Calculated properties

crystal & symmetry & method & cell volume V [Å³] & number of formula units Z \\
\hline
K2NiCl5 & I4mm & DFT-HSE06 & 458.4 & 2 \\